O2Ti (space group #154)
functional: rigid-ion Morse (force field)
unit cell volume (9 atoms): 172.7 Å³

ZnCdTe2 (space group P-4m2)
functional: DFT (PBEsol)
unit cell volume: 123.9 Å³
number of formula units Z: 1
volume per atom: 30.97 Å³

Li2InGaTe4 (space group I-4)
functional: r2SCAN+rVV10
cell volume: 497.1 Å³
number of atoms in the cell: 16

CoHO2 (space group #160)
functional: DFT (PBEsol)
unit cell volume (hexagonal axes): 90.60 Å³
number of atoms in the cell: 12

Mg3N2Se2V (space group #14)
functional: r2SCAN+rVV10
unit cell volume (64 atoms): 1026 Å³

NbN (space group I41md)
functional: DFT (r2SCAN)
unit cell volume: 86.95 Å³
number of atoms in the cell: 8
volume per atom: 10.87 Å³

CeGaZn (space group #194)
functional: DFT (r2SCAN)
unit cell volume (6 atoms): 132.9 Å³

CsPaSe3 (space group Cmcm)
functional: r2SCAN+rVV10
unit cell volume (Z = 4): 666.6 Å³

PbFCl-type ClOY
functional: DFT (r2SCAN)
unit cell volume: 101.5 Å³
number of atoms in the cell: 6

CaBi2 (space group Cmcm)
functional: MS2
volume of the unit cell (Z = 4): 361.9 Å³

N3Sc2Y (space group #12)
functional: DFT (r2SCAN)
unit cell volume: 299.6 Å³
number of atoms in the cell: 24

AgAsBa2O6 (space group #87)
functional: SevenNet-l3i5 (machine-learned potential)
remark: doubtful: it relaxed to a cell whose proportions differ from the given one's by over 8%
cell volume V: 279.5 Å³
number of atoms in the cell: 20
volume per atom: 13.98 Å³

Hg3Se2Te (space group #164)
functional: WC
cell volume: 141.9 Å³
number of formula units Z: 1
volume per atom: 23.64 Å³

Na2PdBr6 (space group P-31m)
functional: r2SCAN+rVV10
conventional cell volume: 265.7 Å³
number of formula units Z: 1

O3W (space group #113)
functional: PET-MAD-S 1.6 (machine-learned potential)
cell volume V (16 atoms): 222.7 Å³

Na4O5Sb (space group #79)
functional: DFT (r2SCAN)
unit-cell volume: 256.0 Å³
number of formula units Z: 2

BNi (space group #63)
functional: TM
unit-cell volume (8 atoms): 62.72 Å³

BaCo2NbN3 (space group P21/c)
functional: hybrid DFT (HSE06)
volume of the conventional unit cell (Z = 4): 426.7 Å³

C2RuTa3 (space group #194)
functional: DFT (PBE)
unit-cell volume: 155.4 Å³
number of atoms in the cell: 12

GaIn4N5 (space group #82)
functional: DFT (r2SCAN)
unit cell volume (20 atoms): 293.1 Å³

HgMgSe3TeZn2 (space group #8)
functional: DFT (PBEsol)
cell volume V: 418.7 Å³
number of formula units Z: 2

Pb14Pd5Pt (space group #107)
functional: PET-OMAD-S (machine-learned potential)
unit cell volume: 986.0 Å³
number of formula units Z: 2
volume per atom: 24.65 Å³

BrCsI2Pb perovskite (space group #123)
functional: SCAN
volume of the unit cell (Z = 1): 234.9 Å³

NaPaScSe4 (space group #74)
functional: r2SCAN+rVV10
cell volume (Z = 4): 796.3 Å³

HgTe (space group #194)
functional: optB88-vdW
unit cell volume: 117.4 Å³
number of atoms in the cell: 4

Ni7O8 (space group #164)
functional: r2SCAN+U
volume of the conventional unit cell: 425.7 Å³
number of formula units Z: 3

ScAg2In (space group Fm-3m)
functional: revTPSS
unit cell volume (Z = 4): 299.2 Å³

GeSi (space group #166)
functional: DFT (PBEsol)
conventional cell volume (hexagonal axes): 255.2 Å³
number of formula units Z: 6

La3Rh (space group #62)
functional: DFT (r2SCAN)
volume of the unit cell: 507.0 Å³
number of formula units Z: 4

barite-type BaCrO4
functional: AM05
volume of the unit cell (24 atoms): 369.6 Å³
volume per atom: 15.40 Å³

CdO2Zn (space group #115)
functional: DFT (r2SCAN)
volume of the unit cell: 55.43 Å³
number of formula units Z: 1

GeLiNbOs (space group #216)
functional: MACE-MPA-0+D3(BJ) (machine-learned potential)
volume of the unit cell (16 atoms): 224.1 Å³